First-principles data

| Crystal | Symmetry | Case | measured | Functional | Result |
|---|---|---|---|---|---|
| Sr2CdP2 | P3m1 | - | - | r²SCAN | lowest optical phonon at the zone centre (negative if imaginary) 64.29 cm⁻¹ |
| In2Ga2P3Sb | Cmm2 | - | - | PET-OMAD-S (machine-learned potential) | lowest optical phonon at the zone centre (negative if imaginary) 52.33 cm⁻¹; mean lattice thermal conductivity at 300 K 16.40 W/(m K); mean lattice thermal conductivity at 300 K with a single isotope of each element 16.61 W/(m K) |
| Sc3AlSi2 | Immm | shear strain of +1.12% between the [100] and [010] directions | - | GGA-PBEsol | lowest optical phonon at the zone centre (negative if imaginary) 150.2 cm⁻¹ |
| Hg3Zn2Se5 | Imm2 | - | - | r²SCAN | lowest optical phonon at the zone centre (negative if imaginary) 17.92 cm⁻¹; mean lattice thermal conductivity at 300 K 0.841 W/(m K); mean lattice thermal conductivity at 300 K with a single isotope of each element 0.845 W/(m K) |
| NaAlSe2 | C2/c | +0.8% biaxial strain in the (001) plane | - | r²SCAN | lowest optical phonon at the zone centre (negative if imaginary) 60.63 cm⁻¹ |
| ZrAuLi2 | Pmm2 | - | - | GGA-PBEsol | lowest optical phonon at the zone centre (negative if imaginary) 111.5 cm⁻¹; electron-phonon coupling constant λ 0.555; electrons' mean free path at 300 K 3.287 nm |
| Co3Ni | Pm-3m | under 3 GPa | - | LDA | lowest optical phonon at the zone centre (negative if imaginary) 199.0 cm⁻¹ |
| Ru2Cu2Co | Immm | cell parameters taken from Ru2Rh2Co | - | GGA-PBEsol | lowest optical phonon at the zone centre (negative if imaginary) 100.3 cm⁻¹ |
| Ba2BeN2 | I4/mmm | - | - | r²SCAN | lowest optical phonon at the zone centre (negative if imaginary) 72.40 cm⁻¹; mean lattice thermal conductivity at 300 K 2.885 W/(m K); lattice thermal conductivity across the c axis at 300 K 2.640 W/(m K); lattice thermal conductivity along the c axis at 300 K 3.373 W/(m K); mean lattice thermal conductivity at 300 K with a single isotope of each element 2.889 W/(m K) |
| cubic AlP | - | shear strain of +3% between the [110] and [001] directions | unstrained AlP (F-43m): electronic permittivity 7.54, refractive index 2.95 (at the band-gap energy) | GGA-PBEsol | lowest optical phonon at the zone centre (negative if imaginary) 430.4 cm⁻¹; mean electronic relative permittivity 8.338; long-wavelength refractive index (mean over directions) 2.888 |
| PbVO2H | P4/mmm | on the lattice of BaVO2H | - | GGA-PBEsol | lowest optical phonon at the zone centre (negative if imaginary) -62.00 cm⁻¹ |
| K2Na2GeO4 | C2/m | - | - | r²SCAN | lowest optical phonon at the zone centre (negative if imaginary) -181.1 cm⁻¹ |
| Ca4NiPd3Zn2 | C2 | - | - | PET-OMat-S (machine-learned potential) | lowest optical phonon at the zone centre (negative if imaginary) 72.40 cm⁻¹ |
| Sr3Cu2O5 | Cmmm | - | - | SevenNet-l3i5 (machine-learned potential) | lowest optical phonon at the zone centre (negative if imaginary) -35.72 cm⁻¹ |
| AgCu5 | P4/mmm | - | - | EAM (force field) | lowest optical phonon at the zone centre (negative if imaginary) 77.93 cm⁻¹ |
| CdZn3Se3Te | P3m1 | - | - | SevenNet-0 (machine-learned potential) | lowest optical phonon at the zone centre (negative if imaginary) 21.75 cm⁻¹ |
| Pt5Pb | Cmmm | cell parameters taken from Pt5Ga | - | PET-OMAD-S (machine-learned potential) | lowest optical phonon at the zone centre (negative if imaginary) 104.6 cm⁻¹ |
| NiAgCu2 | I-4m2 | - | - | HISS | lowest optical phonon at the zone centre (negative if imaginary) 123.7 cm⁻¹ |
| BaGaAlS4 | P4/nbm | - | - | GGA-PBEsol | lowest optical phonon at the zone centre (negative if imaginary) 39.29 cm⁻¹; mean electronic relative permittivity 4.941; mean lattice thermal conductivity at 300 K 3.818 W/(m K); lattice thermal conductivity across the c axis at 300 K 2.284 W/(m K); lattice thermal conductivity along the c axis at 300 K 6.885 W/(m K); mean lattice thermal conductivity at 300 K with a single isotope of each element 3.844 W/(m K) |
| In4Sb3P | Cm | - | - | r²SCAN | lowest optical phonon at the zone centre (negative if imaginary) 31.15 cm⁻¹ |
| GdScO2 | R-3m | under 12 GPa | - | HISS | lowest optical phonon at the zone centre (negative if imaginary) 140.0 cm⁻¹ |
| ZrAuGa2 | P4/mmm | at 1.5 GPa | - | SG4 | lowest optical phonon at the zone centre (negative if imaginary) 74.21 cm⁻¹ |
| Lu6P3TeSe2 | C2/m | - | - | HSE06 | lowest optical phonon at the zone centre (negative if imaginary) 74.77 cm⁻¹ |
| Pt3Ag5 | P4/mmm | - | - | GGA-PBEsol | lowest optical phonon at the zone centre (negative if imaginary) 40.64 cm⁻¹ |